Computed values

compound	space group	method	result
GaClF2	#12	r²SCAN+rVV10	density 3.71 g/cm³; energy above competing phases 46 meV/atom; cohesive energy 3.90 eV/atom
MgRh6As4	P-6m2	r2SCAN	elastic constant (C11) 288 GPa; elastic constant (C12) 149 GPa; elastic constant (C13) 153 GPa; elastic constant (C33) 241 GPa; elastic constant (C44) 48.5 GPa